Calculated properties

Q: What does DFT-r2SCAN give for Ba₃HfO₅ in I4/mcm?
A: The unit cell volume is 670.0 Å³ and the number of atoms in the cell is 36.

Task: estimate the DFT-PBEsol result for ZnSnN₂ (zinc tin nitride) in R3m.
Answer: conventional cell volume (hexagonal axes) 162.4 Å³, number of formula units Z 3 and volume per atom 13.53 Å³

Task: estimate the DFT-HSE06 result for Mn4GaC in I422 (remark: not the ground state; doubtful).
Answer: unit cell volume 119.2 Å³, number of formula units Z 2 and volume per atom 9.929 Å³

Task: estimate the r2SCAN+rVV10 result for KAuSe in Cmcm.
Answer: cell volume V (Z = 4) 342.4 Å³

Q: What does DFT-PBE give for Ta₃As₅ in Pmmm?
A: The conventional cell volume is 138.2 Å³ and the number of formula units Z is 1.

Q: What does r2SCAN+rVV10 give for Pt₄SiBi₂ in P4/nmm?
A: The unit-cell volume (Z = 2) is 286.7 Å³.

Q: What does r2SCAN+D3(BJ) give for YInSe₃ in P3m1?
A: The unit cell volume is 143.8 Å³, the number of formula units Z is 1 and the volume per atom is 28.76 Å³.

Task: estimate the r2SCAN+rVV10 result for In₅GaAs₂Sb₄ in C2.
Answer: unit cell volume 751.5 Å³ and number of atoms in the cell 24

Q: What does DFT-PBE give for SnTiFe₂H₂ in Amm2?
A: The volume of the unit cell is 131.1 Å³, the number of atoms in the cell is 12 and the volume per atom is 10.93 Å³.

Task: estimate the r2SCAN+rVV10 result for Pb₅Bi₂O₄F₈ in P1̄.
Answer: unit-cell volume 340.1 Å³ and number of formula units Z 1

Q: What does BLYP+D3(BJ) give for Si2H2Cl4 in P21/c?
A: The volume of the unit cell is 340.7 Å³ and the number of atoms in the cell is 16.

Q: What does DFT-PBEsol give for ordered Mg₀.₂₅Zn₀.₂₅Cd₀.₅Te in Cm?
A: The cell volume is 516.7 Å³, the number of atoms in the cell is 16 and the volume per atom is 32.29 Å³.

Task: estimate the PBEsol+D3 result for CdMg₄S₄Se in I4̄m2.
Answer: volume of the conventional unit cell 470.2 Å³ and number of formula units Z 2

Q: What does DFT-PBE give for ZrTiNiSi₃ in Amm2?
A: The unit cell volume is 183.1 Å³ and the number of formula units Z is 2.

Q: What does DFT-r2SCAN give for Ni2AuCd in P4/mmm?
A: The unit-cell volume is 56.84 Å³ and the number of atoms in the cell is 4.

Q: What does r2SCAN+rVV10 give for ordered CdSe₀.₂₅S₀.₇₅ in Pm3̄m?
A: The volume of the conventional unit cell is 165.4 Å³, the number of atoms in the cell is 8 and the volume per atom is 20.67 Å³.